DFT results

r²SCAN+rVV10 predicts that fcc platinum(110)/pyrochlore lanthanum zirconate (110) has a shortest distance across of 2.03 Å and an interface dipole of 2.00 eV.
r²SCAN+rVV10 gives fcc copper(100)/tetragonal Ga$_2$AsP(001) [zincblende (100)], coincidence cell 4 a shortest distance across of 2.32 Å and an interface dipole of 0.0521 eV.
r²SCAN+rVV10 gives fcc cobalt(111)/cubic rubidium selenide (111) a shortest distance across of 3.28 Å and an interface dipole of 2.32 eV.
r²SCAN+rVV10 predicts that tetragonal ditantalum silicide (112)/orthorhombic dicalcium germanide (100) has a shortest distance across of 2.63 Å and an interface dipole of 1.68 eV.
r²SCAN+rVV10 predicts that fcc gold(111)/trigonal barium antimonate (10$\bar{1}$1) has a shortest distance across of 2.24 Å and an interface dipole of 0.10 eV.
r²SCAN+rVV10 gives hexagonal AuSn(0001)/cubic cadmium selenide (111)A a shortest distance across of 2.57 Å.
r²SCAN+rVV10 predicts that orthorhombic Pd$_3$B(001)/cubic indium antimonide (110) has a shortest distance across of 2.61 Å and an interface dipole of 0.658 eV.
r²SCAN+rVV10 gives α-Pa(110)/cubic magnesium aluminate (111) a shortest distance across of 2.34 Å and an interface dipole of 3.50 eV.
r²SCAN+rVV10 predicts that tetragonal NbPd$_3$(001)/cubic zinc gallate (100) has a shortest distance across of 1.85 Å.
r²SCAN+rVV10 gives trigonal beryllium fluoride (10$\bar{1}$0)/orthorhombic ScAlN$_2$(110) [wurtzite (10-10)] a shortest distance across of 1.63 Å.
r²SCAN+rVV10 gives fcc aluminum(111)/rhombohedral KPrS$_2$(0001) a shortest distance across of 3.53 Å and an interface dipole of 1.56 eV.
r²SCAN+rVV10 predicts that hexagonal NbAu$_2$(10$\bar{1}$0)/triclinic CaGe$_2$O$_5$(010) has a shortest distance across of 1.88 Å and an interface dipole of -1.21 eV.
r²SCAN+rVV10 gives Fm-3m HfN(100) on R-3m CuAlO2(01-12) a shortest distance across of 2.10 Å and an interface dipole of -1.11 eV.
r²SCAN+rVV10 gives tetragonal MnIr(110)/orthorhombic copper antimony disulfide (001) a shortest distance across of 2.35 Å and an interface dipole of -0.31 eV.
r²SCAN+rVV10 predicts that tetragonal dizirconium silicide (101)/orthorhombic Te$_2$SO$_7$(010) has a shortest distance across of 2.14 Å and an interface dipole of -2.70 eV.
r²SCAN+rVV10 gives Fd-3m YRh2(110) on P21/m ZrS3(001) a shortest distance across of 2.31 Å and an interface dipole of -1.23 eV.
r²SCAN+rVV10 gives marcasite-type nickel diantimonide (110)/half-Heusler VFeSb(110) a shortest distance across of 2.49 Å and an interface dipole of 0.61 eV.
r²SCAN+rVV10 gives P-4m2 AlGaAs2(001) [zincblende (100)] on P-43m Cu3VSe4(100) a shortest distance across of 2.34 Å.
r²SCAN+rVV10 predicts that P63mc MoN(10-10) on P42/nmc ZrO2(001) has a shortest distance across of 1.99 Å.
r²SCAN+rVV10 gives titanium disilicide (001) [Fddd]/triclinic In$_4$Sn$_3$O$_{12}$(001) a shortest distance across of 1.69 Å and an interface dipole of -1.16 eV.
r²SCAN+rVV10 gives cubic LaRh$_2$(110)/monoclinic copper germanium selenide (010) a shortest distance across of 2.38 Å and an interface dipole of -1.78 eV.
r²SCAN+rVV10 gives hexagonal tantalum disilicide (0001)/trigonal CaMg$_2$Sb$_2$(0001) a shortest distance across of 2.57 Å and an interface dipole of 0.86 eV.
r²SCAN+rVV10 predicts that cubic TiRu(110)/cubic germanium(100) has a shortest distance across of 2.44 Å and an interface dipole of 0.19 eV.
r²SCAN+rVV10 predicts that tetragonal CuBSe$_2$(101)/cubic lead titanate (110) has a shortest distance across of 1.31 Å.